Computed values

compound & space group & method & result \\
\hline
Cu2PtMg8 & C2/m & r2SCAN meta-GGA & orbital-resolved DOS at E_F for Pt 5d (eV⁻¹ per Pt atom) 0.14; orbital-resolved DOS at E_F for Cu 3d (eV⁻¹ per Cu atom) 0.041 \\
Sn3RhBa3 & C2/m & r2SCAN meta-GGA & orbital-resolved DOS at E_F for Ba 5d (eV⁻¹ per Ba atom) 0.33; orbital-resolved DOS at E_F for Rh 4d (eV⁻¹ per Rh atom) 0.56; orbital-resolved DOS at E_F for Sn 5s (eV⁻¹ per Sn atom) 0.020; orbital-resolved DOS at E_F for Sn 5p (eV⁻¹ per Sn atom) 0.38 \\
Al6Ag2Ba & P4/mmm & r2SCAN meta-GGA & orbital-resolved DOS at E_F for Ba 5d (eV⁻¹ per Ba atom) 0.43; orbital-resolved DOS at E_F for Ag 4d (eV⁻¹ per Ag atom) 0.053; orbital-resolved DOS at E_F for Al 3p (eV⁻¹ per Al atom) 0.22 \\
In3Pd2Sr & C2/m & r2SCAN meta-GGA & orbital-resolved DOS at E_F for Sr 4d (eV⁻¹ per Sr atom) 0.39; orbital-resolved DOS at E_F for Pd 4d (eV⁻¹ per Pd atom) 0.19; orbital-resolved DOS at E_F for In 5s (eV⁻¹ per In atom) 0.055; orbital-resolved DOS at E_F for In 5p (eV⁻¹ per In atom) 0.45 \\
Y4Fe3In16 & P4/mmm & r2SCAN meta-GGA & orbital-resolved DOS at E_F for Y 4d (eV⁻¹ per Y atom) 0.43; orbital-resolved DOS at E_F for Fe 3d (eV⁻¹ per Fe atom) 0.98; orbital-resolved DOS at E_F for In 5s (eV⁻¹ per In atom) 0.063; orbital-resolved DOS at E_F for In 5p (eV⁻¹ per In atom) 0.20 \\
Co2CaP2 & P-3m1 & r2SCAN meta-GGA & orbital-resolved DOS at E_F for Ca 3d (eV⁻¹ per Ca atom) 0.29; orbital-resolved DOS at E_F for Co 3d (eV⁻¹ per Co atom) 1.10; orbital-resolved DOS at E_F for P 3p (eV⁻¹ per P atom) 0.33 \\
Ni5P2 & P63cm & r2SCAN meta-GGA & orbital-resolved DOS at E_F for Ni 3d (eV⁻¹ per Ni atom) 0.39; orbital-resolved DOS at E_F for P 3p (eV⁻¹ per P atom) 0.22 \\
InY4Te2Se & P2/m & r2SCAN+rVV10 & orbital-resolved DOS at E_F for Y 4d (eV⁻¹ per Y atom) 0.64; orbital-resolved DOS at E_F for In 5s (eV⁻¹ per In atom) 0.004; orbital-resolved DOS at E_F for In 5p (eV⁻¹ per In atom) 0.39; orbital-resolved DOS at E_F for Te 5s (eV⁻¹ per Te atom) 0.004; orbital-resolved DOS at E_F for Te 5p (eV⁻¹ per Te atom) 0.082; orbital-resolved DOS at E_F for Se 4p (eV⁻¹ per Se atom) 0.048 \\
SnGaAg2La & P4/nmm & r2SCAN meta-GGA & orbital-resolved DOS at E_F for Sn 5p (eV⁻¹ per Sn atom) 0.39 \\
Ir3Fe13 & Amm2 & r2SCAN meta-GGA & orbital-resolved DOS at E_F for Fe 3d (eV⁻¹ per Fe atom) 0.30; orbital-resolved DOS at E_F for Ir 5d (eV⁻¹ per Ir atom) 0.55 \\
La14CSb8O7 & P4bm & r2SCAN+rVV10 & orbital-resolved DOS at E_F for La 5d (eV⁻¹ per La atom) 0.11; orbital-resolved DOS at E_F for La 4f (eV⁻¹ per La atom) 0.022; orbital-resolved DOS at E_F for C 2p (eV⁻¹ per C atom) 0.77; orbital-resolved DOS at E_F for Sb 5s (eV⁻¹ per Sb atom) 0.001; orbital-resolved DOS at E_F for Sb 5p (eV⁻¹ per Sb atom) 0.086; orbital-resolved DOS at E_F for O 2p (eV⁻¹ per O atom) 0.010 \\
Ir6FeMn & P4/mmm & r2SCAN meta-GGA & orbital-resolved DOS at E_F for Mn 3d (eV⁻¹ per Mn atom) 0.52; orbital-resolved DOS at E_F for Fe 3d (eV⁻¹ per Fe atom) 0.49; orbital-resolved DOS at E_F for Ir 5d (eV⁻¹ per Ir atom) 0.86 \\
Pd2AcBaP2 & P-3m1 & r2SCAN meta-GGA & orbital-resolved DOS at E_F for Ba 5d (eV⁻¹ per Ba atom) 0.11; orbital-resolved DOS at E_F for Ac 6d (eV⁻¹ per Ac atom) 0.17; orbital-resolved DOS at E_F for Ac 5f (eV⁻¹ per Ac atom) 0.050; orbital-resolved DOS at E_F for Pd 4d (eV⁻¹ per Pd atom) 0.21; orbital-resolved DOS at E_F for P 3p (eV⁻¹ per P atom) 0.28 \\
AmMn4LaCa2O12 & Pm & r2SCAN+U & orbital-resolved DOS at E_F for O 2p (eV⁻¹ per O atom) 0.10 \\
CuPdNb2 & P4/mmm & r2SCAN meta-GGA & orbital-resolved DOS at E_F for Nb 4d (eV⁻¹ per Nb atom) 0.91; orbital-resolved DOS at E_F for Pd 4d (eV⁻¹ per Pd atom) 0.27; orbital-resolved DOS at E_F for Cu 3d (eV⁻¹ per Cu atom) 0.15 \\
Ba6RhAgAu2 & R3 & r2SCAN meta-GGA & orbital-resolved DOS at E_F for Ba 5d (eV⁻¹ per Ba atom) 0.57; orbital-resolved DOS at E_F for Rh 4d (eV⁻¹ per Rh atom) 0.12; orbital-resolved DOS at E_F for Ag 4d (eV⁻¹ per Ag atom) 0.013; orbital-resolved DOS at E_F for Au 5d (eV⁻¹ per Au atom) 0.017 \\
SnRh2Zr2 & P4/mbm & r2SCAN meta-GGA & orbital-resolved DOS at E_F for Zr 4d (eV⁻¹ per Zr atom) 0.58; orbital-resolved DOS at E_F for Rh 4d (eV⁻¹ per Rh atom) 0.29; orbital-resolved DOS at E_F for Sn 5s (eV⁻¹ per Sn atom) 0.031; orbital-resolved DOS at E_F for Sn 5p (eV⁻¹ per Sn atom) 0.22 \\
Rh2Ta & C2/m & r2SCAN meta-GGA & orbital-resolved DOS at E_F for Ta 5d (eV⁻¹ per Ta atom) 0.52; orbital-resolved DOS at E_F for Rh 4d (eV⁻¹ per Rh atom) 0.57 \\
CaCo2Ga9 & P6/mmm & r2SCAN meta-GGA & orbital-resolved DOS at E_F for Ca 3d (eV⁻¹ per Ca atom) 0.14; orbital-resolved DOS at E_F for Co 3d (eV⁻¹ per Co atom) 0.24; orbital-resolved DOS at E_F for Ga 4s (eV⁻¹ per Ga atom) 0.018; orbital-resolved DOS at E_F for Ga 4p (eV⁻¹ per Ga atom) 0.11 \\
In3MgCa4 & R-3m & r2SCAN meta-GGA & orbital-resolved DOS at E_F for Ca 3d (eV⁻¹ per Ca atom) 0.35; orbital-resolved DOS at E_F for In 5s (eV⁻¹ per In atom) 0.028; orbital-resolved DOS at E_F for In 5p (eV⁻¹ per In atom) 0.52 \\
Ga4InAu3Sr2 & P-4m2 & r2SCAN meta-GGA & orbital-resolved DOS at E_F for Sr 4d (eV⁻¹ per Sr atom) 0.45; orbital-resolved DOS at E_F for Au 5d (eV⁻¹ per Au atom) 0.10; orbital-resolved DOS at E_F for In 5s (eV⁻¹ per In atom) 0.033; orbital-resolved DOS at E_F for In 5p (eV⁻¹ per In atom) 0.24; orbital-resolved DOS at E_F for Ga 4s (eV⁻¹ per Ga atom) 0.052; orbital-resolved DOS at E_F for Ga 4p (eV⁻¹ per Ga atom) 0.47 \\
Zn3Ca & Pnma & r2SCAN meta-GGA & orbital-resolved DOS at E_F for Ca 3d (eV⁻¹ per Ca atom) 0.58; orbital-resolved DOS at E_F for Zn 3d (eV⁻¹ per Zn atom) 0.006 \\
MoTaZr & Imma & r2SCAN meta-GGA & orbital-resolved DOS at E_F for Zr 4d (eV⁻¹ per Zr atom) 0.91; orbital-resolved DOS at E_F for Ta 5d (eV⁻¹ per Ta atom) 1.05; orbital-resolved DOS at E_F for Mo 4d (eV⁻¹ per Mo atom) 0.51 \\
Ir2HfAl & I4/mmm & r2SCAN meta-GGA & orbital-resolved DOS at E_F for Ir 5d (eV⁻¹ per Ir atom) 0.17; orbital-resolved DOS at E_F for Hf 5d (eV⁻¹ per Hf atom) 0.17; orbital-resolved DOS at E_F for Al 3p (eV⁻¹ per Al atom) 0.12 \\